C5H3BrN2S [No. 14] by r²SCAN+rVV10 -> electron density of states mass 7.3 m_e, effective density of conduction states at 300 K 4.9e+20 per cm³, distance to the next conduction band 0.00 eV, hole mass 8.5 m_e, hole density of states mass 11 m_e, effective density of valence states at 300 K 9e+20 per cm³
Li4AlCrO6 [No. 5] by r²SCAN+U -> electron density of states mass 7.6 m_e, effective density of conduction states at 300 K 5.3e+20 per cm³, distance to the next conduction band of its spin 0.05 eV, distance to the conduction bottom of the other spin 1.00 eV, hole mass 3.2 m_e, hole density of states mass 3.0 m_e
RaAtF [No. 129] by r²SCAN+rVV10 -> electron density of states mass 0.22 m_e, effective density of conduction states at 300 K 2.6e+18 per cm³, distance to the next conduction band 0.35 eV, hole mass 1.5 m_e, hole density of states mass 3.6 m_e, effective density of valence states at 300 K 1.7e+20 per cm³
RbCdTiCl6 [No. 9] by r²SCAN+U+rVV10 -> electron density of states mass 12 m_e, effective density of conduction states at 300 K 9.8e+20 per cm³, distance to the next conduction band of its spin 0.00 eV, distance to the conduction bottom of the other spin 0.60 eV, hole mass 9.8 m_e, hole density of states mass 7.7 m_e
Ag5Rh2F12 [No. 12] by r²SCAN -> electron density of states mass 8.4 m_e, effective density of conduction states at 300 K 6.1e+20 per cm³, distance to the next conduction band of its spin 0.56 eV, hole mass 6.8 m_e, hole density of states mass 5.8 m_e, effective density of valence states at 300 K 3.5e+20 per cm³
LaY3Ti4O12 [No. 6] by r²SCAN+U -> electron density of states mass 2.1 m_e, effective density of conduction states at 300 K 7.6e+19 per cm³, distance to the next conduction band of its spin 0.14 eV, distance to the conduction bottom of the other spin 0.46 eV, hole mass 15 m_e, hole density of states mass 9.8 m_e
Rb3Lu(PO4)2 [P-3m1] by r²SCAN -> electron density of states mass 0.46 m_e, effective density of conduction states at 300 K 7.7e+18 per cm³, distance to the next conduction band 0.77 eV, hole mass 5.4 m_e, hole density of states mass 10 m_e, effective density of valence states at 300 K 8e+20 per cm³
NaCeP2Se6 [No. 14] by r²SCAN+rVV10 -> electron density of states mass 19 m_e, effective density of conduction states at 300 K 2e+21 per cm³, distance to the next conduction band of its spin 0.00 eV, distance to the conduction bottom of the other spin 0.58 eV, hole density of states mass 20 m_e, effective density of valence states at 300 K 2.3e+21 per cm³
Li2GeSe3 [No. 9] by r²SCAN -> electron density of states mass 0.79 m_e, effective density of conduction states at 300 K 1.8e+19 per cm³, distance to the next conduction band 0.59 eV, hole mass 0.93 m_e, hole density of states mass 1.5 m_e, effective density of valence states at 300 K 4.7e+19 per cm³
La2(HPO3)3·H2O [No. 15] by r²SCAN -> electron density of states mass 22 m_e, effective density of conduction states at 300 K 2.6e+21 per cm³, distance to the next conduction band 0.00 eV, hole mass 27 m_e, hole density of states mass 17 m_e, effective density of valence states at 300 K 1.8e+21 per cm³
Sr6N2Te3 [R-3c] by r²SCAN+rVV10 -> electron density of states mass 0.47 m_e, effective density of conduction states at 300 K 8.1e+18 per cm³, distance to the next conduction band 0.09 eV, hole mass 0.83 m_e, hole density of states mass 0.90 m_e, effective density of valence states at 300 K 2.1e+19 per cm³
Ca3CrN4 [No. 62] by r²SCAN -> electron density of states mass 2.0 m_e, effective density of conduction states at 300 K 7.1e+19 per cm³, distance to the next conduction band 0.21 eV, hole mass 1.7 m_e, hole density of states mass 2.5 m_e, effective density of valence states at 300 K 9.6e+19 per cm³
VSbO2Br [No. 11] by r²SCAN+U -> electron density of states mass 1.7 m_e, effective density of conduction states at 300 K 5.6e+19 per cm³, distance to the next conduction band of its spin 0.05 eV, hole mass 15 m_e, hole density of states mass 10 m_e, effective density of valence states at 300 K 8.1e+20 per cm³
C20H17GeN [No. 2] by r²SCAN+rVV10 -> electron density of states mass 2.6 m_e, effective density of conduction states at 300 K 1.1e+20 per cm³, distance to the next conduction band 0.25 eV, hole mass 9.4 m_e, hole density of states mass 7.3 m_e, effective density of valence states at 300 K 4.9e+20 per cm³
V2Si2O7 [No. 2] by r²SCAN+U -> electron density of states mass 17 m_e, effective density of conduction states at 300 K 1.7e+21 per cm³, distance to the next conduction band of its spin 0.04 eV, hole mass 8.7 m_e, hole density of states mass 7.0 m_e, effective density of valence states at 300 K 4.6e+20 per cm³
NaCaCrH6 [No. 216] by r²SCAN -> electron density of states mass 3.3 m_e, effective density of conduction states at 300 K 1.5e+20 per cm³, distance to the next conduction band of its spin 0.00 eV, hole density of states mass 46 m_e, effective density of valence states at 300 K 7.9e+21 per cm³, distance to the next valence band of its spin 0.00 eV
Cs3AgF5 [No. 127] by r²SCAN -> electron density of states mass 29 m_e, effective density of conduction states at 300 K 3.8e+21 per cm³, distance to the next conduction band of its spin 0.00 eV, distance to the conduction bottom of the other spin 2.90 eV, hole density of states mass 22 m_e, effective density of valence states at 300 K 2.6e+21 per cm³
LiN3O4·2H2O [C2/c] by r²SCAN+rVV10 -> electron density of states mass 23 m_e, effective density of conduction states at 300 K 2.8e+21 per cm³, distance to the next conduction band 0.00 eV, hole mass 14 m_e, hole density of states mass 16 m_e, effective density of valence states at 300 K 1.6e+21 per cm³
LaYPdSe3 [No. 11] by r²SCAN -> electron density of states mass 0.55 m_e, effective density of conduction states at 300 K 1e+19 per cm³, distance to the next conduction band 0.33 eV, hole mass 1.4 m_e, hole density of states mass 1.8 m_e, effective density of valence states at 300 K 5.8e+19 per cm³
LiBiSe2 [No. 166] by r²SCAN -> electron density of states mass 0.29 m_e, effective density of conduction states at 300 K 4e+18 per cm³, distance to the next conduction band 1.01 eV, hole mass 0.87 m_e, hole density of states mass 1.6 m_e, effective density of valence states at 300 K 5.2e+19 per cm³
BaSr2WN4 [No. 61] by r²SCAN -> electron density of states mass 2.4 m_e, effective density of conduction states at 300 K 9.3e+19 per cm³, distance to the next conduction band 0.00 eV, hole mass 6.0 m_e, hole density of states mass 8.5 m_e, effective density of valence states at 300 K 6.2e+20 per cm³
PuHIBr [R3m] by r²SCAN+rVV10 -> electron density of states mass 12 m_e, effective density of conduction states at 300 K 1e+21 per cm³, distance to the next conduction band of its spin 0.12 eV, hole density of states mass 28 m_e, effective density of valence states at 300 K 3.6e+21 per cm³, distance to the next valence band of its spin 0.29 eV
Tl2CdMnF6 [Fm-3m] by r²SCAN+U -> electron density of states mass 0.59 m_e, effective density of conduction states at 300 K 1.1e+19 per cm³, distance to the next conduction band of its spin 0.19 eV, hole mass 1.7 m_e, hole density of states mass 3.1 m_e, effective density of valence states at 300 K 1.4e+20 per cm³
Rb2GeOSe2 [No. 2] by r²SCAN+rVV10 -> electron density of states mass 0.41 m_e, effective density of conduction states at 300 K 6.7e+18 per cm³, distance to the next conduction band 1.33 eV, hole mass 2.6 m_e, hole density of states mass 3.0 m_e, effective density of valence states at 300 K 1.3e+20 per cm³